Q: What does r2SCAN+rVV10 give for Bi4 Sb3 Te1 (space group Pm, #6)?
A: The resistivity times mean free path along worst axis is 23.8 ×10⁻¹⁶ Ω m².

Q: What does r2SCAN meta-GGA give for Lu5Pt3 (space group P63/mcm)?
A: The resistivity times mean free path along worst axis is 24.3 ×10⁻¹⁶ Ω m².